{"formula": "MgRh2Tl", "sg": "Fm-3m", "xc": "linear response in PBEsol", "electron-phonon mass enhancement parameter λ": 0.10}
{"formula": "ScZrN2", "sg": "R-3m", "xc": "linear response in PBEsol", "electron-phonon mass enhancement parameter λ": 0.46}
{"formula": "CuZnSb", "sg": "F-43m", "xc": "linear response in PBEsol", "electron-phonon mass enhancement parameter λ": 0.43}
{"formula": "Nb2CSe2", "sg": "P-3m1", "xc": "linear response in r2SCAN", "electron-phonon mass enhancement parameter λ": 0.38}
{"formula": "AcRuH3", "sg": "Pm-3m", "xc": "linear response in PBEsol", "electron-phonon mass enhancement parameter λ": 0.60}
{"formula": "Ca4In2N", "sg": "Cmmm", "xc": "linear response in PBEsol", "electron-phonon mass enhancement parameter λ": 0.22}
{"formula": "CaAcTl2", "sg": "Fm-3m", "xc": "linear response in PBEsol", "electron-phonon mass enhancement parameter λ": 0.76}
{"formula": "LaPd5", "sg": "P6/mmm", "xc": "linear response in PBEsol", "electron-phonon mass enhancement parameter λ": 0.56}